DFT results

At the r2SCAN+rVV10 level, SrIn$_{2}$AsP (P-3m1) shows a total spin moment of 0.00 μB/formula unit. According to r²SCAN, K$_{3}$TlF$_{4}$ (R3m) has a total magnetic moment of 0.00 μB/formula unit.